First-principles data

With r²SCAN+rVV10, we obtain for CsLi2TeI (I4mm) an electron DOS effective mass of 0.44 m₀, a Nc at 300 K of 7.2e+18 cm^-3, an energy separation between the two lowest conduction bands of 0.52 eV, an effective hole mass of 1.6 m₀, a mh* (DOS) of 8.0 m₀ and a hole effective density of states (Nv) at 300 K of 5.6e+20 cm^-3.
Calculations on TaW₆Mo (#123) with AM05 yield a density of states within about 0.4 eV of the Fermi energy of 0.422 states/eV per atom.
With r2SCAN, we obtain for vacancy-ordered double perovskite Cs₂ZrBr₆ (at the lattice parameters of Rb₂ZrBr₆) (remark: without LO-TO splitting) an ω_max(Γ) of 228 cm^-1.
With r2SCAN, we obtain for MgAu₅Ag₂ (#139) (-1.5% (100) biaxial strain) a c lattice constant of 16.45 Å, a mass density of 14.79 g/cm^3, an average nearest-neighbor distance of 2.858 Å, a minimum first-shell coordination distance d_min of Ag of 2.870 Å, a maximum first-shell bond length around silver of 2.965 Å and an out-of-plane strain ε⊥ for the (100) orientation of 2.326 %.
Calculations on AgAlGe₂O₆ (#15) with r2SCAN yield a one-dimensional rms displacement of Ag atoms at 298 K of 0.154 Å, a one-dimensional rms displacement of Al atoms at 298 K of 0.091 Å, a one-dimensional rms displacement of Ge atoms at 298 K of 0.086 Å and a one-dimensional rms displacement of O atoms at 298 K of 0.116 Å.
With r2SCAN, we obtain for Ta₈Mn (#139) a ΔEf of 0.03 eV per atom.
Calculations on Sr4MgGa2 (R-3m) with r2SCAN yield a reflectivity at 450 nm of 58 %, a reflectivity at 550 nm of 52 %, a reflectivity at 633 nm of 48 % and a reflectivity at 650 nm of 48 %.
With r²SCAN+rVV10, we obtain for KAmSe₄ (#125) (T/K = 300) a median group velocity of heat-carrying phonons along the direction of lowest thermal conductivity of 1.1 km/s and a median τph (heat carriers, lowest-κ direction) of 13 ps.
With r2SCAN, we obtain for Ca₂Pt₄Al₃Ge (#115) a ΔEf of -1.03 eV per atom.
With r²SCAN+U+rVV10, we obtain for ZrVI6 (P-31m) a splitting between the top valence band and the next same-spin band of 0.00 eV.
With r²SCAN+rVV10, we obtain for the (111) surface of Tl4PdI6 (P4/mnc) a surface energy σ of 0.25 J/m².
Calculations on Cr₆SnGe (#187) (1/1 SL) with PET-OMat-S (machine-learned potential) yield a volume of 13.3 Å^3/atom.
With HSE06, we obtain for Ni2Se2BrCl (Pmm2) a maximum magnitude of the atomic-sphere moment μ(Ni) of 0.95 μ_B.
Calculations on TlI (111) contacted by In (110) with r²SCAN+rVV10 with HSE06 band edges (remark: this method failed a lab check: a barrier's change between two metals on one substrate) yield a Schottky barrier Φp of 1.39 eV.
Calculations on Sc₂ZnAl₉ (#123) with r2SCAN yield a reflectivity at 450 nm of 69 %, a reflectivity at 550 nm of 71 %, a reflectivity at 633 nm of 72 % and a reflectivity at 650 nm of 71 %.
With r2SCAN, we obtain for Zr₅AuIn₄ (#123) a volume-normalized absorption cross section of a small nanosphere in water (400–700 nm) of 15 μm²/μm³ and a volume-normalized absorption cross section of a small nanosphere in water (700–1350 nm) of 7.0 μm²/μm³.